Computed values

zinc-blende BeTe, +0.5% [111] uniaxial strain by TASK => electron effective mass m* 0.35 m_e
Cs2NaYBr6 (Fm-3m), on the lattice of Cs2NaYCl6 by DFT-r2SCAN => electron effective mass m* 0.89 m_e